With r2SCAN, we obtain for an alpha-WO3(111) slab (P4/nmm, tetragonal) (top layer a half-occupied layer of O, then W) a mean of the two principal surface stresses (tension positive) of 2.3 N/m.

Calculations on Fe3Ni20B6 (Fm-3m) with r2SCAN yield a bulk elastic modulus of 242 GPa.

With r2SCAN, we obtain for a-Cu3Y (remark: a learned potential made the glass) a harmonic cV at 500 K of 0.351 kJ/(kg K) and a harmonic cV at 600 K of 0.353 kJ/(kg K).

Calculations on SrYPd2Ga2 (P-3m1, trigonal) with r2SCAN yield a ⟨V_Bader⟩(Sr) of 20.3 Å3, a ⟨V_Bader⟩(Y) of 15.0 Å3, a ⟨V_Bader⟩(Pd) of 27.2 Å3 and a ⟨V_Bader⟩(Ga) of 21.7 Å3.